Calculated properties

RuCuW4Ta4 (Cmmm, No. 65) by HSE06 -> unit cell volume 322.9 Å³, number of atoms in the cell 20
Ba2SiTeS3 (Pnma) by HSEsol -> volume of the unit cell (Z = 4) 797.7 Å³, volume per atom 28.49 Å³
AgIn3Au4Sr4 (P1, No. 1) by PBEsol -> unit-cell volume (Z = 1) 305.8 Å³
Eu5Pd2 (C2/c) by r²SCAN -> volume of the conventional unit cell 887.6 Å³, number of atoms in the cell 28
Ni7Ti5 (P-3m1, No. 164) by PBEsol -> unit cell volume (12 atoms) 150.8 Å³
Co4GeSi (P-6m2, No. 187) by CHGNet 0.3.0 (machine-learned potential) -> unit cell volume (6 atoms) 66.79 Å³
InNb6V (Pm-3, No. 200) by r²SCAN -> cell volume 143.3 Å³, number of formula units Z 1, volume per atom 17.91 Å³
Hg3Te2Br2 (I213) by r²SCAN+D4 -> conventional cell volume 896.8 Å³, number of formula units Z 4
Mg2GeO4 (Fd-3m, No. 227) by PBEsol -> unit cell volume (56 atoms) 563.7 Å³
NiPt8 (I4/mmm, No. 139) by SevenNet-0 (machine-learned potential) -> unit cell volume (18 atoms) 274.4 Å³
gamma-TiCu (P4/nmm) by PBE -> unit cell volume (4 atoms) 57.86 Å³
FeCo5Li2 (I4/mmm) by LDA -> unit cell volume 163.9 Å³, number of formula units Z 2, volume per atom 10.24 Å³